Simulation summary

Task: estimate the r2SCAN result for Ta3AsS3 [P63/m].
Answer: bulk modulus 105 GPa

Task: estimate the r2SCAN result for half-Heusler TiPtSn [F-43m].
Answer: bulk modulus 151 GPa

Task: estimate the r2SCAN+rVV10 result for chalcopyrite lithium selenoindate [#122].
Answer: bulk modulus 36 GPa

Task: estimate the PET-OMat-S (machine-learned potential) result for Sm2Ag2ZnHgGa4 [C222].
Answer: bulk modulus 73 GPa

Task: estimate the MACE-MPA-0 (machine-learned potential) result for NiAs-type PtSn.
Answer: bulk modulus 123 GPa

Q: What does r2SCAN+U give for BaLa4Cr4TiO15 [#65]?
A: The bulk modulus is 194 GPa.

Q: What does r2SCAN give for Ca2Pt5Si2 [#123]?
A: The bulk modulus is 143 GPa.

Task: estimate the r2SCAN result for Hf8Zr7TaO32 [#1].
Answer: bulk modulus 221 GPa

Task: estimate the r2SCAN+rVV10 result for CsKAs [#194].
Answer: bulk modulus 19 GPa

Task: estimate the r2SCAN+rVV10 result for MnSnI4 [P2/c].
Answer: bulk modulus 17 GPa

Task: estimate the PBEsol result for Au3MoTe3 [Pm].
Answer: bulk modulus 71 GPa

Q: What does r2SCAN+U give for ScZrV2O6 [#1]?
A: The bulk modulus is 186 GPa.

Q: What does HSE06 give for ZrCoGa2 [#63]?
A: The bulk modulus is 151 GPa.

Q: What does r2SCAN give for Zn3Sb2 [P-421m]?
A: The bulk modulus is 52 GPa.

Task: estimate the SevenNet-l3i5 (machine-learned potential) result for RbK2P [#123] (P4/mmm ordered phase, 67% dissimilar pairs).
Answer: bulk modulus 13 GPa

Q: What does r2SCAN give for barium metasilicate [#15]?
A: The bulk modulus is 69 GPa.